Computed values

Ti₃IrGa₂ (space group P4/mmm, No. 123); r²SCAN; energy above the convex hull: 106 meV/atom; E_coh: 5.05 eV per atom; density of states at the Fermi level: 0.69 per eV per atom; γ_band: 9.78 mJ/(mol K²); crystallographic density Dx: 8.55 g/cm3; formation energy per atom including spin-orbit coupling: -0.575 eV per atom
Ag₂Au₆Zn (space group P4₂/mnm, No. 136); r²SCAN; energy above the convex hull: 17 meV/atom; E_coh: 3.17 eV per atom; density of states at the Fermi level: 0.27 per eV per atom; γ_band: 5.67 mJ/(mol K²); crystallographic density Dx: 15.81 g/cm3; formation energy per atom including spin-orbit coupling: -0.088 eV per atom